According to r2SCAN+U, NiTa2O6 (P42/mnm) (remark: the magnetic order is undecided) has a magnetic moment of 2.00 μB/formula unit. At the r2SCAN level, orthorhombic Cs2TiP2 (Ibam, orthorhombic) shows a magnetic moment of 0.00 μB/formula unit. According to r2SCAN, tetragonal Hf2Nb3Cu2 (I4/mmm, tetragonal) has a magnetic moment of 0.00 μB/formula unit. At the HSE06 level, triclinic Ti7Ge16O45(TeO3) (P1, triclinic) shows a magnetic moment of 0.00 μB/formula unit.